With DFT (r2SCAN), we obtain for tetragonal AgFSeSr [P4/nmm, tetragonal] a ν of the strongest IR band of 224 1/cm, an intensity of the strongest infrared line of 311 km/mol, a total infrared absorption intensity of 957 km/mol and a highest polar longitudinal optical phonon frequency of 365 1/cm.
With DFT (r2SCAN), we obtain for orthorhombic AgScHfS4 (silver scandium hafnium sulfide) [Imma, orthorhombic] a ν of the strongest IR band of 210 1/cm, an intensity of the strongest infrared line of 813 km/mol, a total infrared absorption intensity of 4052 km/mol and a highest polar longitudinal optical phonon frequency of 365 1/cm.
With r²SCAN and PBEsol+U, we obtain for rhombohedral AgCrS2 (silver chromium sulfide) [R3m, rhombohedral] a ν of the strongest IR band of 316 1/cm, an intensity of the strongest infrared line of 700 km/mol, a total infrared absorption intensity of 1004 km/mol and a highest polar longitudinal optical phonon frequency of 390 1/cm.
With r²SCAN+rVV10 and r²SCAN, we obtain for Cs2CeCl6 [P-3m1] a ν of the strongest IR band of 269 1/cm, an intensity of the strongest infrared line of 677 km/mol, a total infrared absorption intensity of 1212 km/mol and a highest polar longitudinal optical phonon frequency of 304 1/cm.
With r²SCAN+rVV10 and r²SCAN, we obtain for tetragonal KLiTe (potassium lithium telluride) [P4/nmm, tetragonal] a ν of the strongest IR band of 259 1/cm, an intensity of the strongest infrared line of 330 km/mol, a total infrared absorption intensity of 535 km/mol and a highest polar longitudinal optical phonon frequency of 348 1/cm.
With DFT (r2SCAN), we obtain for orthorhombic Cu3S2Te2V [Cmm2, orthorhombic] a ν of the strongest IR band of 433 1/cm, an intensity of the strongest infrared line of 165 km/mol, a total infrared absorption intensity of 393 km/mol and a highest polar longitudinal optical phonon frequency of 439 1/cm.
With DFT (r2SCAN), we obtain for WZ AlAs a ν of the strongest IR band of 357 1/cm, an intensity of the strongest infrared line of 439 km/mol, a total infrared absorption intensity of 692 km/mol and a highest polar longitudinal optical phonon frequency of 398 1/cm. Experimentally, AlAs (zincblende, F-43m) has a zone-centre LO phonon of 402 cm⁻¹.
Calculations on rhombohedral Al2S5SeZn3 [R3, rhombohedral] with DFT (r2SCAN) yield a ν of the strongest IR band of 438 1/cm, an intensity of the strongest infrared line of 1140 km/mol, a total infrared absorption intensity of 3918 km/mol and a highest polar longitudinal optical phonon frequency of 477 1/cm.
Calculations on C8H11NO7 [P-1] with r²SCAN+rVV10 and r²SCAN yield a ν of the strongest IR band of 2052 1/cm, an intensity of the strongest infrared line of 7031 km/mol, a total infrared absorption intensity of 27529 km/mol and a highest polar longitudinal optical phonon frequency of 3766 1/cm.
Calculations on orthorhombic Mg14MnFeO16 (magnesium manganese iron oxide) [Pmmm, orthorhombic] with r²SCAN+U and HSE06 yield a ν of the strongest IR band of 371 1/cm, an intensity of the strongest infrared line of 5779 km/mol, a total infrared absorption intensity of 19440 km/mol and a highest polar longitudinal optical phonon frequency of 707 1/cm.
Calculations on AlRhO3 [P63/mmc] with DFT (r2SCAN) yield a ν of the strongest IR band of 543 1/cm, an intensity of the strongest infrared line of 1250 km/mol, a total infrared absorption intensity of 3359 km/mol and a highest polar longitudinal optical phonon frequency of 785 1/cm.
With r²SCAN+U and HSE06, we obtain for rhombohedral Ba3Mn2RuO9 (barium manganese ruthenium oxide) [R3m, rhombohedral] a ν of the strongest IR band of 506 1/cm, an intensity of the strongest infrared line of 4385 km/mol, a total infrared absorption intensity of 17426 km/mol and a highest polar longitudinal optical phonon frequency of 740 1/cm.